Calculations on BaEr2Te4 (space group Pnma) with HSE06 (remark: 4f levels left out) yield a calculated energy band gap of 1.3 eV.
Calculations on SrCaSb$_{2}$As$_{2}$ (space group Pm, No. 6) with HSE06 yield a calculated energy band gap of 0.0 eV.
With HSE06, we obtain for a (010)-oriented RbNa$_{2}$H$_{3}$ surface (space group Immm, No. 71) (film 9.5 angstroms in thickness) a calculated energy band gap of 4.0 eV.
With HSE06, we obtain for Dy$_{6}$WO$_{12}$ (space group R-3, No. 148) (remark: 4f levels left out) a calculated energy band gap of 4.5 eV.